First-principles data

According to WC, FeMnNi₆ (No. 123) has a total magnetic moment of 9.84 μB/formula unit.

At the r2SCAN+rVV10 level, HfLiS₂ (No. 166) shows a total magnetic moment of 0.00 μB/formula unit.

According to r2SCAN, O₁₆Rh₃ScV₄ (No. 12) has a total magnetic moment of 0.00 μB/formula unit.

According to PBE, TaOsB (P-62m) has a total magnetic moment of 0.00 μB/formula unit.